Calculated properties

When Sc2Co9Ga (P4/mmm) is calculated with GGA-PBEsol, the density of states N(E) averaged over approximately E_F ± 0.4 eV is 1.368 states/eV per atom, the spin polarisation near the Fermi level is -68.77 % and the largest atomic spin magnetic moment is 1.616 μB.

We ran GGA-PBEsol on GaCsSe2 (C2/c, #15) (at 1.5 gigapascals) and found that its lowest Γ-point phonon frequency excluding acoustic modes (imaginary reported as negative) is 32.69 cm-1, its average electronic part of the relative permittivity is 5.056 and its direction-averaged n(0) is 2.249.

We ran HSE on interstitial vanadium diffusion in rutile SnO2 (triply positive, unpaired electrons: 2) (remark: this method missed its lab check) and found that its migration energy barrier in the [0 0 1] direction is 0.79 eV.

When Hf vacancy in Cu2HfTe2Se (C2/m) (in the growth that favours it most) is calculated with r2SCAN with HSE06 band edges (remark: further charges may be stable), the charge-state 0 formation energy (E_F at the VB maximum) is 2.53 eV, the charge-state -1 formation energy (E_F at the VB maximum) is 2.69 eV, the charge-state -2 formation energy (E_F at the VB maximum) is 2.79 eV, the charge-state -3 formation energy (E_F at the VB maximum) is 3.08 eV and the charge-state -4 formation energy (E_F at the VB maximum) is 4.29 eV.

We ran GGA-PBEsol on Au8Pd3 (C2/m, #12) and found that its incompressibility is 185 GPa.

We ran r²SCAN on the (110) surface plane of ordoñezite (ZnSb2O6) and found that its surface ionization potential is 7.59 eV.

In the lab, unstrained GeSe2 (amorphous) shows an optical gap of 2.25 eV. When GeSe2 (I-42d, #122) (biaxially strained by +2.4% in the (001) plane) is calculated with DD-r2SCANH, the calculated E_gap is 3.03 eV.

We ran r2SCAN+rVV10 on Na2CsTe2 (P2_1/m, #11) and found that its absorption cross section per unit volume of a small sphere in water from 400 to 700 nm is 2.6 μm²/μm³ and its absorption cross section per unit volume of a small sphere in water from 700 to 1350 nm is 8.5 μm²/μm³.

We ran r2SCAN+D3(BJ) on InTe (R-3m) and found that its lowest Γ-point phonon frequency excluding acoustic modes (imaginary reported as negative) is 35.14 cm-1.

We ran GGA-PBEsol on ordered Mg0.6Zn0.4S0.4Se0.2Te0.4 (Cm, #8) (remark: doubtful) and found that its static dielectric constant is 9.1.

When cubic CsSnCl3 (Pm-3m) is calculated with r2SCAN+SOC (remark: The undoped crystal's own electrons and holes change the coefficient by 10 μV/K or more up to 10¹⁸ per cm³ at 900 K, and the second set's often at heavier doping and lower temperature too. Those values hang on the gap, and on giving electrons and holes the same relaxation time. r2SCAN usually makes a gap too narrow. HSE06 gives these bands a gap of 0.81 eV), the intrinsic charge-carrier density (n_i, 300 K) is 7.2e+13 cm⁻³, the intrinsic charge-carrier density (n_i, 600 K) is 3e+16 cm⁻³ and the intrinsic charge-carrier density (n_i, 900 K) is 3.3e+17 cm⁻³.

We ran r2SCAN+rVV10 on SbSe2 (R-3m, #166) and found that its incompressibility is 32 GPa.

When CsAt2F (P4/mmm, #123) is calculated with r2SCAN+rVV10, the V_zz(F) is 7.19 ×10²¹ V/m² and the EFG asymmetry parameter η at the F site is 0.00.

When ordered Ta0.75Nb0.25C (Cmmm, #65) is calculated with r²SCAN, the real part of the dielectric function at 633 nm is -8.3 and the imaginary dielectric function ε_2(633 nm) is 9.3.

When Ti6VMn6Fe2Ga2Si (C2/m) is calculated with r²SCAN, the N(E_F) is 0.70 per eV per atom.

We ran PET-MAD-S 1.6 (machine-learned potential) on zinc-blende MgSe (biaxially strained by +0.75% in the (111) plane) and found that its strain energy per atom is 0.872 meV per atom and its average in-plane normal stress (+ tensile, − compressive) is 0.681 GPa.

We ran r²SCAN on Si-site Zr in a-Hf16.67O66.67Si16.67 (averaged over sites) (remark: the same calculation in HSE06 failed its lab check; a learned potential made the glass) and found that its charge-state transition level (+1/0) referenced to the VBM is 0.03 eV and its charge-state transition level (0/−1) referenced to the VBM is 4.52 eV.

We ran r²SCAN on lanarkite-type Pb2O5Se and found that its static dielectric constant is 25.7.

When Sc3As2Se (Immm) is calculated with r²SCAN, the elastic tensor component C11 is 170 GPa, the elastic tensor component C12 is 32.0 GPa, the elastic tensor component C13 is 69.3 GPa, the elastic tensor component C22 is 211 GPa, the elastic tensor component C23 is 32.0 GPa and the elastic tensor component C33 is 167 GPa.

We ran r2SCAN+U and HSE06 on FeV3O8 (Cm) and found that its static dielectric constant is 22.4.

We ran r2SCAN+U on CrMnMg30O32 (P4/mmm, #123) and found that its average volume per atom is 9.4 Å³/atom.

We ran r²SCAN on TiAg2BaF8 (P2/m, #10) (at 4 gigapascals) and found that its a-axis length is 4.399 Å, its b lattice parameter is 7.585 Å, its c-axis lattice parameter is 5.262 Å, its calculated density is 5.336 g/cm³, its mean nearest-neighbor separation is 2.080 Å and its shortest Ba nearest-neighbour distance is 2.574 Å.

When I4_1/amd YVO4(100)/Fm-3m HfO2(111) is calculated with r2SCAN+rVV10 with HSE06 band edges, the valence band lineup (YVO4 measured from HfO2) is -0.493 eV and the conduction band lineup (YVO4 measured from HfO2) is -1.47 eV.

We ran r²SCAN on CoMnGe (P3m1, #156) and found that its electron occupation of the 4p subshell per germanium atom is 3.3 and its germanium 4p band centre (filled states only, Fermi level at zero) is -4.36 eV.

We ran vdW-DF2 on CdClI (C2/m, #12) and found that its calculated minimum vertical band gap is 2.003 eV.

When Cr3Ge (Fm-3m, #225) (biaxially strained by +1% in the (111) plane) is calculated with r²SCAN, the average in-plane normal stress (+ tensile, − compressive) is 2.309 GPa.

When BaSi (Cmcm) is calculated with HSE06+SOC, the undoped electrical conductivity over relaxation time along the c axis at 300 K is 120 ×10¹⁸ per Ω m s, the undoped electrical conductivity over relaxation time along the c axis at 600 K is 130 ×10¹⁸ per Ω m s and the undoped electrical conductivity over relaxation time along the c axis at 900 K is 130 ×10¹⁸ per Ω m s.

We ran r²SCAN on InPd12Hf3 (P4/mmm, #123) and found that its incompressibility is 184 GPa.

When Mo2ZrO8 (C2/m, #12) is calculated with r2SCAN+rVV10, the E_f is -2.54 eV atom⁻¹.

When elpasolite Cs2NaScBr6 (Fm-3m) is calculated with r2SCAN+rVV10, the ε_STH − ε_VBM is 1.96 eV and the hole self-trapping energy is 0.586 eV.

When V2Eu2BaO8 (R-3m, #166) is calculated with r²SCAN, the magnetization is 0.89 T.

We ran HSE06+SOC on Si0.09375Ge0.90625/Si0.875Sn0.125 on Si0.375Ge0.625(001) and found that its conduction band lineup (Si0.875Sn0.125 measured from Si0.09375Ge0.90625) is -0.434 eV, its valence band lineup (Si0.09375Ge0.90625 measured from Si0.875Sn0.125) is 0.462 eV, its calculated band gap of Si0.09375Ge0.90625 is 0.802 eV and its calculated band gap of Si0.875Sn0.125 is 0.830 eV.